Calculations on Ni9ZnSb2 [P4/mmm] with PBEsol+DMFT yield a Sommerfeld coefficient of 37.55 mJ/(mol K²).